1. BaLaNO (R3m): PET-OMat-S (machine-learned potential) (remark: doubtful: the cell is unstable against strain in DFT) polycrystalline shear modulus in the Voigt-Reuss-Hill approximation 19.49 GPa, Young's modulus (Voigt–Reuss–Hill average) 54.30 GPa, elastic stiffness c11 137.1 GPa, elastic stiffness c12 67.88 GPa, elastic stiffness c13 49.90 GPa, elastic stiffness c33 151.0 GPa